tetragonal lithium hexafluoromanganate(IV) (No. 136) | r2SCAN+U (remark: the magnetic order is undecided) | net magnetic moment 3.00 μB per formula unit
orthorhombic AsCeS (No. 62) | r²SCAN | net magnetic moment 0.00 μB per formula unit
cubic MnZr (No. 227) | r²SCAN | net magnetic moment 0.21 μB per formula unit
cubic GaRu3 (No. 225) | r²SCAN (remark: another spin order may be lower) | net magnetic moment 2.44 μB per formula unit
cubic Br6CsKMo (No. 216) | LDA+U (remark: another spin order may be lower) | net magnetic moment 2.00 μB per formula unit
CoFe (Pmm2) | PBEsol (remark: another spin order may be lower) | net magnetic moment 4.26 μB per formula unit
trigonal BiO6PuSr (No. 163) | r2SCAN+U | net magnetic moment 0.00 μB per formula unit
orthorhombic ClISr (No. 62) | r2SCAN+rVV10 | net magnetic moment 0.00 μB per formula unit
triclinic Br8Fe2Tl3 (No. 1) | r2SCAN+U+rVV10 | net magnetic moment 0.00 μB per formula unit
cubic Co3Pa3Sb4 (No. 220) | r2SCAN+rVV10 | net magnetic moment 0.00 μB per formula unit
orthorhombic Be2IrOs2Zr (No. 65) | r²SCAN | net magnetic moment 0.00 μB per formula unit
trigonal AgBr3Ca (No. 164) | optB86b-vdW | net magnetic moment 0.00 μB per formula unit
HoRu2Ge2 (I4/mmm) | PBEsol (remark: other calculations of this phase find no net moment) | net magnetic moment 3.70 μB per formula unit
SrAl2 (I41/amd) | PBE | net magnetic moment 0.00 μB per formula unit
monoclinic GaPtSe (No. 14) | r²SCAN | net magnetic moment 0.00 μB per formula unit
orthorhombic BrOTl (No. 59) | vdW-DF3-opt2 | net magnetic moment 0.00 μB per formula unit
LiB (P63/mmc) | PBE | net magnetic moment 0.00 μB per formula unit
tetragonal Al2As4CdGe (No. 121) | r2SCAN+rVV10 | net magnetic moment 0.00 μB per formula unit
trigonal Li4O6Rb2U (No. 164) | r²SCAN | net magnetic moment 0.00 μB per formula unit
orthorhombic FePd2 (No. 62) | LDA | net magnetic moment 3.74 μB per formula unit
hexagonal CrN3Sr3 (No. 176) | r²SCAN | net magnetic moment 0.00 μB per formula unit
trigonal Ag2SnTe3 (No. 164) | r2SCAN+rVV10 | net magnetic moment 0.00 μB per formula unit
orthorhombic CoGe3V12 (No. 47) | r²SCAN | net magnetic moment 0.00 μB per formula unit
orthorhombic Ge2Mg6Si (No. 71) | r2SCAN+rVV10 | net magnetic moment 0.00 μB per formula unit